According to optB86b-vdW, PdRb2S3 in #11 has a total magnetic moment of 0.00 μB per formula unit.
According to PBE, Na3Ge in #194 has a total magnetic moment of 0.00 μB per formula unit.
At the r²SCAN+rVV10 level, thallium perrhenate in #12 shows a total magnetic moment of 0.00 μB per formula unit.
According to PBEsol+SOC, FeRbCl3 in #221 has a total magnetic moment of 0.00 μB per formula unit.
At the r2SCAN level, Ga2NiLi in #225 shows a total magnetic moment of 0.00 μB per formula unit.
According to PBEsol, Ti2Ge3N in #194 has a total magnetic moment of 0.00 μB per formula unit.
At the r2SCAN level, Mn3Ti3O in #227 (remark: the magnetic order is undecided) shows a total magnetic moment of 0.00 μB per formula unit.
At the r2SCAN level, BeFeK2H6 in #164 shows a total magnetic moment of 0.00 μB per formula unit.
At the r2SCAN level, Pd2CsP2 in #139 shows a total magnetic moment of 0.00 μB per formula unit.
At the r²SCAN+rVV10 level, AlB3O6 in P63/mmc shows a total magnetic moment of 0.00 μB per formula unit.
According to r²SCAN+U, NiCr2O4 in Ima2 has a total magnetic moment of 0.00 μB per formula unit.
At the r2SCAN level, LiCuVO4 in Imma shows a total magnetic moment of 0.00 μB per formula unit.
According to r2SCAN, Cd3Te2S in #157 has a total magnetic moment of 0.00 μB per formula unit.
At the PBEsol level, L21 AlRh2Mn (remark: other calculations of this phase find no net moment) shows a total magnetic moment of 4.05 μB per formula unit.
At the r2SCAN level, Au4La3Ge4 in #71 shows a total magnetic moment of 0.00 μB per formula unit.
At the r²SCAN+rVV10 level, TcPdBr6 in #12 shows a total magnetic moment of 0.00 μB per formula unit.